Calculated properties

CoPtNi3 (I4mm, tetragonal)
functional: EAM (force field)
C44: 98.50 GPa
Poisson's ratio from the Hill-averaged bulk and shear moduli: 0.347
polycrystalline longitudinal sound velocity: 4.649 km s⁻¹
aggregate shear-wave velocity VS: 2.248 km s⁻¹
Debye temperature (elastic): 332.7 K

Tc3FeAl4 (Pmma, orthorhombic)
functional: r²SCAN
volume: 13.9 Å^3/atom

CsRbIn2O2 (Cm, monoclinic)
functional: PBEsol
theoretical VBM–CBM gap: 0.74 eV

Ca2MgMn2O8·2H2O (P-1, triclinic)
functional: r2SCAN+U
Weiss temperature θW: 0.057 K

HgZn2SeTe2 (Imm2, orthorhombic), under uniaxial strain of -0.5% in the [010] direction
functional: BEEF-vdW
volume: 30.6 Å^3/atom

Na3MnSn3Se8 (R-3m)
functional: r2SCAN+rVV10
magnitude of e²qQ/h at the Mn site: 3.85 MHz
highest ν_NQR(Mn): 1.12 MHz
electric field gradient Vzz at Sn: 6.32 ×10²¹ V/m²
asymmetry parameter of the electric field gradient at Sn: 0.04

PNO (Cc, monoclinic)
functional: vdW-DF3-opt2
theoretical VBM–CBM gap: 5.08 eV

Ti8AlGe2 (C2/m, monoclinic)
functional: r²SCAN
magnitude of e²qQ/h at the Ge site: 25.1 MHz
highest ν_NQR(Ge): 4.08 MHz

Rb2LaReN4 (I-4, tetragonal), lattice parameters set to K2LaReN4 values
functional: HSE06
remark: doubtful: it relaxed to a cell whose proportions differ from the given one's by over 8%
theoretical Eg (direct): 3.120 eV

KLiTe (P4/nmm, tetragonal)
functional: GW (G₀W₀@r2SCAN)
theoretical VBM–CBM gap: 4.30 eV

LaOsSi3 (I4mm, tetragonal)
functional: mBEEF
volume: 17.8 Å^3/atom

Rb3NpF7 (Cm, monoclinic)
functional: r²SCAN
convex hull distance ΔE_hull: 0.0 meV atom⁻¹
energy of cohesion: 4.66 eV atom⁻¹
density: 4.42 g cm⁻³
formation energy with SOC: -3.500 eV atom⁻¹

gallium sesquitelluride (Ga2Te3) (Cc, monoclinic), Zn on the Ga site (ZnGa)
functional: the study of a defect (r2SCAN+rVV10, against HSE06's band edges)
mid-gap defect formation energy in the most favourable chemical-potential limit: 0.11 eV
defect formation energy at mid-gap on the lowest-energy site under the most favorable growth conditions: 0.11 eV

silver bromide (100)/uranium trioxide (100) junction
functional: r2SCAN+rVV10
work per unit area to separate the interface into two free surfaces: 0.419 J m-2
shortest interatomic distance across the interface: 2.26 angstrom
interface dipole (ID): -0.220 eV

dicalcium silicide (001)/manganese sulfide (100)
functional: r2SCAN+rVV10 with HSE06 band edges
hole barrier from Ca2Si into MnS: 1.88 eV
electron barrier from MnS into Ca2Si: -0.27 eV

TaCoNi (I4mm, tetragonal)
functional: PET-OMat-S (machine-learned potential)
remark: without LO-TO splitting
top zone-centre optical mode: 235 cm-1